First-principles data

At the r²SCAN level, hexagonal Hf₅ZnSb₃ (P6₃/mcm) shows a states at the Fermi level of 0.41 per eV per atom.
At the r²SCAN level, monoclinic Au₂Zn₈Ga (C2/m) shows an interband ε2 (3 eV) of 11 and an interband ε2 (5 eV) of 3.0.
At the r²SCAN level, orthorhombic CaRuSn₂ (Cmcm) shows a permittivity at 633 nm (ε1) of 2.0 and a permittivity at 633 nm (ε2) of 13.
At the HSE06 level, monoclinic MgNi₃(P₂O₇)₂ (P2₁/c) shows a sizes of the largest moments within atomic spheres (Ni) of 1.74 μB.
According to r2SCAN+rVV10, orthorhombic copper tantalum telluride (Fmm2) has a magnetic moment of 0.00 μB per atom.
At the r2SCAN+U+rVV10 level, Mn3In2Br8 (C2/m) shows an electron density of states mass of 4.1 m_e, an effective density of conduction states at 300 K of 2.1e+20 per cm³, a distance to the next conduction band of its spin of 0.01 eV, a hole mass of 1.5 m_e, a hole density of states mass of 2.3 m_e and an effective density of valence states at 300 K of 8.6e+19 per cm³.
At the r2SCAN+U level, trigonal ZnMnTeO₆ (P3̄1c) (600 K) shows a cubic forces at classical thermal displacements percent of harmonic of 17, a four phonon percent of heat carrying phonons scattering of 17 and a tunnelling percent of conductivity of 11.
According to PBEsol, orthorhombic Fe₃Ir₂PdNi₆ (Pmm2) has a magnetic moment of 1.09 μB per atom.
At the r²SCAN level, the (110) surface of AuCu3-type YSn3 (Pm-3m) shows a work function of 3.69 eV.
According to PBEsol with ACBN0's U's, tetragonal Ba₄MnFeTa₂O₁₂ (P4₂/mmc) has a mean U of the most electronegative anion's p shell by ACBN0 of 6.4 eV.
At the r²SCAN level, monoclinic Ba₂CaMgZn₂Se₆ (C2/m) shows a static dielectric constant of 13.0.
According to r²SCAN, Mg6RhAg5 (Immm) has a width of hyperbolic range of 0.00 eV and a mean interband ε2 from 800 to 2500 nm of 34.
At the r²SCAN level, orthorhombic Sc₇Zr (Pmm2) shows an elastic constant (C44) of 37.8 GPa, an elastic constant (C55) of 36.3 GPa and an elastic constant (C66) of 37.3 GPa.
At the r²SCAN level, the (130) surface of Ir2ZrSi (Cmcm) shows a work function of 4.32 eV.
According to HSE06, monoclinic Ra₂UF₈ (C2/m) has a computed least direct gap of 3.61 eV.
At the r2SCAN+U level, tetragonal Ba₂MnTaO₆ (I4/mmm) shows a highest phonon frequency of 802 cm-1, a mean phonon frequency of 304 cm-1, a Debye temperature of the mean phonon frequency of 584 K, a widest phonon gap of 59 cm-1, a zero point energy of 56.6 meV/atom and an isochoric specific heat at 298 K of 0.335 J/(g K).
According to r²SCAN, Hf3RhSi3 (Cmcm) has a unscreened plasma energy of free electrons of 2.79 eV, a least unscreened plasma energy over polarisations of 2.13 eV, a lowest plasmon of 19.25 eV, a sunlight absorbed by an opaque piece of 45 %, a daylight through a 10 nm film of 26 % and a width of hyperbolic range of 0.00 eV.
At the HSE06 level, monoclinic cadmium orthogermanate (C2/m) (fixed Cd₂SnO₄ cell) (remark: without LO-TO splitting) shows a highest zone-center phonon of 661 cm⁻¹.
According to r2SCAN+U, Ni2HfSnO6 (R3) (at 300 K) has a lattice thermal conductivity within one 100 nm grain (a) of 6.2 W/(m K), a lattice thermal conductivity within one 100 nm grain (b) of 6.2 W/(m K) and a lattice thermal conductivity within one 100 nm grain (c) of 6.6 W/(m K).
At the AM05 level, hexagonal UCuSn (P6₃/mmc) ((0001) biaxial strain, ε∥ = +3%, ε⊥ = 0) shows a density of states within about 0.2 eV of the Fermi level of 1.450 states/eV per atom, a spin polarisation near the Fermi level of 43.63 % and a largest spin moment on one atom of 2.429 μB.
At the r²SCAN level, EuIrGa2 (Cmcm) shows a mean Bader basin volume (Eu) of 19.8 Å³, a mean Bader basin volume (Ir) of 24.5 Å³ and a mean Bader basin volume (Ga) of 18.0 Å³.
According to r²SCAN, orthorhombic Ca₂TaN₃ (Cmc2₁) has a field gradient Vzz (Ca) of -1.50 ×10²¹ V/m², a field gradient's asymmetry (Ca) of 0.44, a quadrupole coupling size (Ca) of 1.48 MHz, a highest NQR line (Ca) of 0.310 MHz, a field gradient Vzz (Ta) of 24.1 ×10²¹ V/m² and a field gradient's asymmetry (Ta) of 0.02.
At the r2SCAN+rVV10 level, a film of Au(111) on Bi₄Si₃O₁₂(100), fit 3 (remark: this method failed a lab check: work of separation) shows a work of separation of 0.462 J/m².
At the HSE06 level, As on Ti's site in amorphous TiO2 (remark: this method missed its lab check; a learned potential made the glass) shows a standard deviation over sites of the vertical level above valence band (charge 0 to +1) of 0.31 eV, a standard deviation over sites of the vertical level above valence band (charge 0 to -1) of 0.16 eV and a standard deviation over sites of the vertical level above valence band (charge -1 to 0) of 0.12 eV.
According to r²SCAN, a substitutionally disordered alloy of Zr₁.₃₃₃Nb₄.₆₆₇Ni₁₆Ge₇ (Fm3̄m) has a mixing energy of -0.7 meV/atom, an interaction parameter of -0.018 eV per shared site, a density of 8.97 g/cm³ and a volume above Vegard's law of 0.0 %.
At the r2SCAN+U level, triclinic Fe₂Ti₃Nb(PO₄)₆ (P1) shows a field gradient Vzz (Nb) of -10.7 ×10²¹ V/m², a field gradient's asymmetry (Nb) of 0.10, a quadrupole coupling size (Nb) of 83.1 MHz and a highest NQR line (Nb) of 13.8 MHz.
At the r2SCAN+rVV10 level, trigonal RbKPaBr₆ (P3̄1c) shows a mean Bader basin volume (Rb) of 29.5 Å³, a mean Bader basin volume (K) of 22.3 Å³, a mean Bader basin volume (Pa) of 20.8 Å³ and a mean Bader basin volume (Br) of 44.6 Å³.
At the HSE06 level, cubic CuCr₄VSe₈ (F4̄3m) shows a computed band gap of 0.94 eV.
According to r²SCAN, orthorhombic Sr₂VN₃ (Cmcm) has a field gradient Vzz (Sr) of -4.55 ×10²¹ V/m², a field gradient's asymmetry (Sr) of 0.95, a quadrupole coupling size (Sr) of 33.5 MHz, a highest NQR line (Sr) of 5.16 MHz, a field gradient Vzz (V) of -5.29 ×10²¹ V/m² and a field gradient's asymmetry (V) of 0.50.
According to HSE06, Sr2MnHfO6 (Fm-3m) has a sizes of the largest moments within atomic spheres (Mn) of 2.59 μB.
At the LAK level, cubic TiPtCuIn (F4̄3m) shows a volume of 16.5 Å³ per atom.
At the r²SCAN level, orthorhombic Ta₂NbW₃Mo₆ (Immm) shows a states at Fermi level with spin-orbit coupling of 0.46 per eV per atom.